Compound, Case, Method, Trap level Et − Ev (3−/2−) [eV], Trap depth Ec − Et (3−/2−) [eV], Trap level Et − Ev (4−/3−) [eV], Trap depth Ec − Et (4−/3−) [eV]
beta-silicon nitride, palladium incorporated on the silicon sublattice, DD-RSH-CAM, 4.92, 1.99, 5.49, 1.43